formula & theory & remark & result \\
\hline
amorphous Si31Se64Te5 & r²SCAN+rVV10 & a learned potential made the glass & harmonic heat capacity (100 K) 0.218 J/(g K); harmonic heat capacity (150 K) 0.270 J/(g K); harmonic heat capacity (200 K) 0.303 J/(g K); harmonic heat capacity (250 K) 0.325 J/(g K); harmonic heat capacity (300 K) 0.339 J/(g K); harmonic heat capacity (400 K) 0.355 J/(g K) \\
non-crystalline 65.3Ga$_2$O$_3$–34.7GeO$_2$ (mol%) & r²SCAN+rVV10 & a learned potential made the glass & harmonic heat capacity (100 K) 0.203 J/(g K); harmonic heat capacity (150 K) 0.305 J/(g K); harmonic heat capacity (200 K) 0.385 J/(g K); harmonic heat capacity (250 K) 0.447 J/(g K); harmonic heat capacity (300 K) 0.494 J/(g K); harmonic heat capacity (400 K) 0.556 J/(g K) \\
non-crystalline Ge$_{39}$Sb$_{12}$Se$_{27}$S$_{22}$ & r²SCAN+rVV10 & a learned potential made the glass & harmonic heat capacity (500 K) 0.342 J/(g K); harmonic heat capacity (600 K) 0.344 J/(g K) \\
a-Zr$_{63}$Ti$_{27}$Al$_{10}$ & r²SCAN & a learned potential made the glass & harmonic heat capacity (500 K) 0.334 J/(g K); harmonic heat capacity (600 K) 0.337 J/(g K) \\
a-Cu$_{64}$Y$_{23}$Ti$_{13}$ & r²SCAN & a learned potential made the glass & harmonic heat capacity (500 K) 0.364 J/(g K); harmonic heat capacity (600 K) 0.366 J/(g K) \\
amorphous In54Sn32Ga14 oxide & r²SCAN+rVV10 & a learned potential made the glass & harmonic heat capacity (500 K) 0.439 J/(g K); harmonic heat capacity (600 K) 0.452 J/(g K) \\
non-crystalline 85TiO$_2$–10BaO–5ZrO$_2$ (mol%) & r²SCAN+rVV10 & a learned potential made the glass & harmonic heat capacity (100 K) 0.225 J/(g K); harmonic heat capacity (150 K) 0.356 J/(g K); harmonic heat capacity (200 K) 0.460 J/(g K); harmonic heat capacity (250 K) 0.538 J/(g K); harmonic heat capacity (300 K) 0.596 J/(g K); harmonic heat capacity (400 K) 0.671 J/(g K) \\
a-Fe$_{74}$B$_{13}$Co$_7$Nb$_6$ & r²SCAN & a learned potential made the glass & harmonic heat capacity (100 K) 0.226 J/(g K); harmonic heat capacity (150 K) 0.317 J/(g K); harmonic heat capacity (200 K) 0.369 J/(g K); harmonic heat capacity (250 K) 0.400 J/(g K); harmonic heat capacity (300 K) 0.420 J/(g K); harmonic heat capacity (400 K) 0.442 J/(g K) \\